| Compound | Space group | System | Theory | Remark | Result |
|---|---|---|---|---|---|
| rhombohedral ordered Ge0.3Si0.7 | R3m, #160 | +0.75% (0001) biaxial strain | hybrid DFT (HSE06) | - | cell parameter a 3.924 Å; unit-cell edge length c 47.53 Å; volumetric mass density 3.258 g/cm³; mean nearest-neighbor separation 2.372 Å; shortest Si–neighbor distance in the first coordination shell 2.348 Å; first-shell Si bond distance (max.) 2.409 Å |
| Si2N2O(100)/ZnF2(101) junction | - | - | r2SCAN+rVV10 with HSE06 band edges | - | valence band discontinuity ΔEv (positive if higher in the film) 0.96 eV; conduction band discontinuity ΔEc (positive if higher in the film) 1.46 eV |
| Pb3Ho2Sn3S12 | Pmc21 | - | DFT (r2SCAN) | - | m*_DOS (electrons) 0.55 m₀; conduction-band effective DOS at room temperature 1e+19 per cm³; energy of the next conduction band above the lowest one 0.38 eV; hole mass 1.3 m₀; valence-band density-of-states effective mass 2.1 m₀; VB effective density of states at room temperature 7.9e+19 per cm³ |
| tetragonal AuPt4Sr2As3 | P-4m2, #115 | - | DFT (r2SCAN) | - | imaginary dielectric function ε2 (interband only) at 3 eV 9.4; imaginary dielectric function ε2 (interband only) at 5 eV 6.1 |
| monoclinic LiIO4 | P21/c, #14 | - | DFT (r2SCAN) | - | B/G ratio 1.82; longitudinal elastic wave velocity (vl) 3.64 km/s; transverse speed of sound 2.05 km/s; mean sound velocity vm 2.28 km/s; Debye temperature (ΘD) 279 K; κL,min 0.73 W/mK |
| glassy Ga40O60 (at.%) | - | oxygen-site nitrogen, mean of the individual site values, EF at the valence band top, Δμ = 0 relative to the N2 and O2 molecules | hybrid DFT (HSE06) | this method failed its lab check; a learned potential made the glass | formation energy E^f[X^q] at q = +1 2.89 eV; formation energy E^f[X^q] at q = 0 4.73 eV; formation energy E^f[X^q] at q = -1 6.65 eV |
| silver in copper at 600 K | - | - | DFT (r2SCAN) | - | free energy of grain boundary segregation -0.368 eV; grain boundary segregation energy for the lowest-energy site -0.613 eV; solute misfit volume 6.21 Å3 |
| La3WO6(BO3) | P63 | - | DFT (r2SCAN) | signs depend on the cell's orientation | linear EO (Pockels) coefficient r33 3.00 pm/V; linear EO (Pockels) coefficient r13 -0.38 pm/V; linear EO (Pockels) coefficient r51 -0.25 pm/V; linear EO (Pockels) coefficient r41 0.14 pm/V |
| MgCo2S4 | Fd-3m | at 600 K | DFT (r2SCAN) | - | frequency ω at which the normalized cumulative κL reaches 50% 72 cm⁻¹; frequency ω at which the normalized cumulative κL reaches 90% 210 cm⁻¹ |
| tetragonal In3Ru | P42/mnm, #136 | indium-site boron, 4c site at fractional coordinates (0, 0.5, 0), growth optimized for forming this defect | r2SCAN with HSE06 band edges | - | energy of defect formation with the Fermi level at the gap centre 2.04 eV |
| tetragonal CdBeRb2As2 | P-4m2, #115 | - | DFT (r2SCAN) | - | hole effective mass mh* harmonically averaged over directions 0.427 m₀ |
| monoclinic C2H8Cl2N4NiS2 | Cc, #9 | - | r2SCAN+rVV10 shifted to the HSE06 gap | - | direct absorption onset at α = 1 μm⁻¹ 3.29 eV; calculated E_onset − Eg 0.07 eV; direct absorption onset at α = 10 μm⁻¹ 4.57 eV; direct absorption coefficient at 589 nm 0.00 per μm; ideal solar cell efficiency for a 0.5 μm thick absorber with direct absorption only 2.2 % |
| CdI2-type CoBr2 | - | - | r2SCAN+U+rVV10 | - | Co–Br nearest-neighbor distance 2.60 Å |
| rhombohedral PtBi2AgO6 | R3, #146 | - | DFT (r2SCAN) | - | per-atom electron population of the occupied Pt(5d) states 7.5; mean energy of the filled platinum 5d states measured from the Fermi level -4.50 eV; per-atom electron population of the occupied O(2p) states 4.9; mean energy of the filled oxygen 2p states measured from the Fermi level -3.91 eV |
| orthorhombic BaB2O4 | Imma, #74 | - | DFT (r2SCAN) | - | mean atoms-in-molecules (AIM) charge on Ba 1.65 e; mean atoms-in-molecules (AIM) charge on B 2.43 e; mean atoms-in-molecules (AIM) charge on O -1.63 e |
| monoclinic CaSb3O13P3 | P21/m, #11 | - | DFT (r2SCAN) | - | avg. Bader vol. (Ca) 14.8 Å3; avg. Bader vol. (Sb) 17.6 Å3; avg. Bader vol. (P) 2.9 Å3; avg. Bader vol. (O) 17.1 Å3 |
| CdHg4Se2Te3 | R3m | (11-20) surface, 9.0 Å film | hybrid DFT (HSE06) | doubtful: the cells may differ in a second way, such as a distortion that only some of them made, so their differences needn't come from the stated change | surface ionization potential (IP) 5.61 eV |
| TiN(100) grown on Al4C3(0001) | - | - | r2SCAN+rVV10 | - | shortest interatomic distance across the interface 2.06 Å; interface dipole Δ -0.223 eV |
| hexagonal Ga2FeMg6 | P-62m, #189 | - | DFT (r2SCAN) | - | calculated band-gap energy 0.00 eV |
| an amorphous solid of 22.0% Ga, 24.0% Sn, 54.0% Te by atoms | - | - | r2SCAN+rVV10 | a learned potential made the glass; its conductivities tend to be high | Cahill-Pohl minimum thermal conductivity at room temperature 0.28 W/mK; κ_min (Cahill-Pohl, high-T limit) 0.28 W/mK; longitudinal sound velocity vl 2.50 km/s; transverse sound velocity 1.37 km/s |
| tetragonal PbCo2LaSi | I4mm, #107 | - | DFT (r2SCAN) | - | calculated band-gap energy 0.00 eV |
| rhombohedral Sn2Th3Sr4As8 | R-3m, #166 | - | HSEsol | - | volumetric mass density 6.53 g/cm³; energy relative to the most stable decomposition products 1 meV per atom |
| Zr(10-10) contact on YCrO3(110) | - | - | r2SCAN+rVV10 with HSE06 band edges | this method failed a lab check: a barrier's change between two metals on one substrate | n-type SBH 1.16 eV; p-type SBH 3.27 eV |
| monoclinic ZnGaInO4 | P2/m, #10 | magnesium–nitrogen complex (Mg_Zn–N_O), modeled as an ordered alloy | hybrid DFT (HSE06) | Mg_Zn–N_O(+4) has rearranged away from the named sites; Mg_Zn–N_O(+4) may not be converged | E(4+/0) - E_VBM 0.92 eV; E_CBM - E(4+/0) 2.06 eV |